Calculated properties

## Bi₂Zn₃B₇N₇ in P3
DFT-r2SCAN results
cell volume V (19 atoms): 417.4 Å³

## Li₃Ca₂ZnN₃ in P-6m2
DFT-r2SCAN results
cell volume V (Z = 1): 131.0 Å³

## Ge₂O₃ in R-3
vdW-DF results
cell volume V (hexagonal axes, Z = 6): 446.2 Å³

## Rb₂Cu₃CrF₁₂ in C2/m
r²SCAN+U results
cell volume V (36 atoms): 546.1 Å³
volume per atom: 15.17 Å³

## SiC₃ in P31m
PET-OMAD-S (machine-learned potential) results
cell volume V (12 atoms): 95.75 Å³

## ScAlGe in Cmcm
rSCAN results
cell volume V: 214.5 Å³
number of atoms in the cell: 12

## VTaO₄ in P2₁/c
DFT-PBEsol results
cell volume V (Z = 2): 130.4 Å³
volume per atom: 10.87 Å³

## SmMgCuAs₂ in P3m1
DFT-r2SCAN results
cell volume V: 328.6 Å³
number of formula units Z: 3
volume per atom: 21.91 Å³

## Sn₄GeC₃ in P-43m
DFT-PBEsol results
cell volume V: 149.6 Å³
number of atoms in the cell: 8
volume per atom: 18.70 Å³

## β-BaZrP₂O₈
DFT-r2SCAN results
cell volume V: 181.7 Å³
number of atoms in the cell: 12

## AsSbSTe₂ in R3m
PBE+D3(BJ) results
cell volume V (hexagonal axes): 395.0 Å³
number of atoms in the cell: 15
volume per atom: 26.33 Å³

## CsRbNa₄Cu₂S₄ in Cmmm
DFT (LDA) results
cell volume V (24 atoms): 615.6 Å³

## YHfNbO₆ in P-31c
SevenNet-0 (machine-learned potential) results
cell volume V: 243.2 Å³
number of formula units Z: 2
volume per atom: 13.51 Å³

## Cs₂MgSnPo₄ in I-42m
r²SCAN+rVV10 results
cell volume V: 654.6 Å³
number of formula units Z: 2

## TiMoS₂Se₂ in P3m1
PBE+D3(BJ) results
cell volume V (Z = 2): 228.1 Å³

## Ba2LuAuO6 in Fm-3m
DFT-PBEsol results
cell volume V (Z = 4): 565.3 Å³

## Hg3Zn4Se7 in R3
DFT-r2SCAN results
cell volume V (hexagonal axes): 1066 Å³
number of atoms in the cell: 42

## Mg2La2Bi2O in I4/mmm
MACE-MPA-0 (machine-learned potential) results
cell volume V: 348.9 Å³
number of formula units Z: 2

## ordered InP₀.₅As₀.₅ in P3m1
DFT-PBEsol results
cell volume V: 107.1 Å³
number of atoms in the cell: 4

## KBaHgSb in F-43m
vdW-DF3-opt2 results
cell volume V: 555.8 Å³
number of atoms in the cell: 16

## MnRhTe4 in P2/c
DFT-r2SCAN results
cell volume V (Z = 2): 307.0 Å³

## WMoPt2Al4 in Pmmm
vdW-DF2 results
cell volume V (8 atoms): 130.0 Å³

## ordered Ga₀.₅Sc₀.₅N in P-6m2
DFT-PBE results
cell volume V: 50.03 Å³
number of atoms in the cell: 4
volume per atom: 12.51 Å³

## BaCuSF in P4/nmm
MACE-MPA-0 (machine-learned potential) results
cell volume V: 158.4 Å³
number of atoms in the cell: 8